Calculated properties

Hf3TiZn2 (P4/mmm)
functional: r²SCAN
energy above hull (E_hull): 47 meV per atom
atomisation energy per atom: 4.60 eV per atom
Fermi-level density of states: 0.65 per eV per atom
band value of the electronic specific heat coefficient: 9.18 mJ/(mol K²)
ρ: 10.64 g/cm³
ΔHf (incl. SOC): -0.155 eV per atom

LaNi3CuAl (P-6m2)
functional: r²SCAN
energy above hull (E_hull): 42 meV per atom
atomisation energy per atom: 4.58 eV per atom
Fermi-level density of states: 0.45 per eV per atom
band value of the electronic specific heat coefficient: 6.36 mJ/(mol K²)
ρ: 7.46 g/cm³

Zr6Co5Ru (Cmmm)
functional: r²SCAN
energy above hull (E_hull): 7 meV per atom
atomisation energy per atom: 5.72 eV per atom
Fermi-level density of states: 0.54 per eV per atom
band value of the electronic specific heat coefficient: 15.4 mJ/(mol K²)
ρ: 7.82 g/cm³

YCuIn (P-62m)
functional: r²SCAN
energy above hull (E_hull): 0.0 meV per atom
atomisation energy per atom: 3.97 eV per atom
Fermi-level density of states: 0.37 per eV per atom
band value of the electronic specific heat coefficient: 2.61 mJ/(mol K²)
ρ: 7.07 g/cm³